Calculated properties

compound, space group, method, C11 [GPa], C12 [GPa], C13 [GPa], C22 [GPa], C23 [GPa], C33 [GPa]
orthorhombic CrHfSi, "Pnma, orthorhombic", r2SCAN, 278, 103, 51.8, 174, 86.9, 284